First-principles data

| Compound | Space group | Theory | Remark | Result |
|---|---|---|---|---|
| Y3Sc3SiSe3S2 | P1 | r2SCAN meta-GGA | - | volume of the conventional unit cell 258.5 Å³; number of formula units Z 1; volume per atom 21.54 Å³ |
| cubic boron monophosphide | - | SCAN | - | unit cell volume 92.42 Å³; number of formula units Z 4 |
| Sc4AuAg2Cd | R-3m | r2SCAN meta-GGA | - | unit cell volume (hexagonal axes, 24 atoms) 485.3 Å³ |
| D019 Ti3In | P63/mmc | r2SCAN meta-GGA | - | cell volume V 143.8 Å³; number of formula units Z 2; volume per atom 17.98 Å³ |
| NdAuAl4Ge2 | R-3m | PET-OMat-S (machine-learned potential) | - | conventional cell volume (hexagonal axes) 495.6 Å³; number of atoms in the cell 24 |
| Zr5Al4 | P63/mcm | HSE06 hybrid DFT | - | unit cell volume 355.0 Å³; number of formula units Z 2; volume per atom 19.72 Å³ |
| CaPb6Sn2 | Immm | r2SCAN meta-GGA | - | cell volume V (Z = 2) 542.5 Å³ |
| TaTi3P4 | C2 | DFT (PBEsol) | - | cell volume V 242.4 Å³; number of formula units Z 2; volume per atom 15.15 Å³ |
| Sr9Bi2Te6 | P-1 | r²SCAN+rVV10 | - | unit cell volume (Z = 4) 2625 Å³ |
| FePd | Pm-3m | AM05 | not the ground state | cell volume V (Z = 1) 26.92 Å³ |
| RhPtZnCd | Pmmm | r²SCAN+D3(BJ)-ATM | - | unit-cell volume (4 atoms) 60.53 Å³ |
| Mo3Hf2Ta3C8 | P2/m | r2SCAN meta-GGA | - | conventional cell volume 177.5 Å³; number of formula units Z 1; volume per atom 11.10 Å³ |
| zirconium(IV) molybdate | P-3m1 | rev-vdW-DF2 | - | cell volume V 178.5 Å³; number of atoms in the cell 11 |
| Hf2WAl3 | R-3m | DFT (PBEsol) | - | unit-cell volume (hexagonal axes, 18 atoms) 309.7 Å³ |
| ZnBe2Se3 | Cmc21 | r²SCAN+rVV10 | - | unit-cell volume 448.6 Å³; number of formula units Z 4; volume per atom 18.69 Å³ |
| Ca3GaN | Pm-3m | r2SCAN meta-GGA | - | unit cell volume (Z = 1) 114.2 Å³; volume per atom 22.85 Å³ |
| Sn5Si2C | Cmm2 | MS-B86bl | - | volume of the conventional unit cell (16 atoms) 409.3 Å³ |
| CuNiSb | F-43m | MS2 | - | unit-cell volume (12 atoms) 187.8 Å³ |
| YPd6Zn5 | Cmmm | DFT (PBEsol) | - | unit cell volume (24 atoms) 355.0 Å³ |
| NbGa3 | I4/mmm | PET-MAD-S 1.6 (machine-learned potential) | - | cell volume V 125.3 Å³; number of formula units Z 2; volume per atom 15.66 Å³ |
| ε-Ag3Sn | Pmmn | CHGNet 0.3.0 (machine-learned potential) | - | cell volume 156.0 Å³; number of atoms in the cell 8 |
| NbAlW10 | P-1 | DFT (PBEsol) | - | unit-cell volume 188.5 Å³; number of atoms in the cell 12 |
| SrRh4Sn2 | P42/mnm | r2SCAN meta-GGA | - | cell volume 267.7 Å³; number of formula units Z 2 |
| AgSn | P-6m2 | r2SCAN meta-GGA | - | unit-cell volume 44.39 Å³; number of atoms in the cell 2; volume per atom 22.19 Å³ |
| Rb2NaInI3Cl | Pm | DFT (PBEsol) | - | unit cell volume (Z = 1) 316.8 Å³; volume per atom 39.60 Å³ |
| HoAu3(NO2)4(NO3)16 | P-1 | HSE06+D3 | - | unit cell volume (Z = 1) 1063 Å³ |
| KB2AsO6 | R-3 | DFT (PBEsol) | - | unit cell volume (hexagonal axes) 346.9 Å³; number of atoms in the cell 30 |
| MoFe6Al5 | Cmmm | r2SCAN meta-GGA | - | conventional cell volume 298.3 Å³; number of formula units Z 2; volume per atom 12.43 Å³ |
| La2InGa3Al4 | Amm2 | MACE-MPA-0 (machine-learned potential) | - | conventional cell volume (20 atoms) 428.3 Å³; volume per atom 21.41 Å³ |
| tungsten triselenide | P-421m | GFN1-xTB (tight binding) | doubtful: it relaxed to a cell whose proportions differ from the given one's by over 8% | unit-cell volume 526.9 Å³; number of atoms in the cell 16 |
| Sc3Zr2Sn3 | P63/mcm | r2SCAN meta-GGA | - | unit cell volume 373.4 Å³; number of formula units Z 2; volume per atom 23.34 Å³ |
| Ag2Zn5Al | Pbam | DFT (PBEsol) | - | unit cell volume (Z = 2) 239.6 Å³ |